| Compound | Space group | Case | Theory | Result |
|---|---|---|---|---|
| C2 Si1 Ti1 | P63mc, #186 | shear strain of +1.2% between the [0001] and [11-20] directions | PBEsol | lowest optical phonon at the zone centre (negative if imaginary) 102.8 cm⁻¹ |
| ordered CaSe0.5Te0.5 | R3m, #160 | - | r2SCAN | lowest optical phonon at the zone centre (negative if imaginary) 31.56 cm⁻¹; mean lattice thermal conductivity at 300 K 3.140 W/(m K); lattice thermal conductivity across the c axis at 300 K 3.616 W/(m K); lattice thermal conductivity along the c axis at 300 K 2.189 W/(m K); mean lattice thermal conductivity at 300 K with a single isotope of each element 3.193 W/(m K) |
| Rh2AlSi2 | P-3m1 | - | HISS | lowest optical phonon at the zone centre (negative if imaginary) 165.4 cm⁻¹ |
| MgMoN2 | P63/mmc | +4.5% shear strain between [0001] and [11-20] | PBEsol | lowest optical phonon at the zone centre (negative if imaginary) 118.7 cm⁻¹; mean electronic relative permittivity 11.50; long-wavelength refractive index (mean over directions) 3.391 |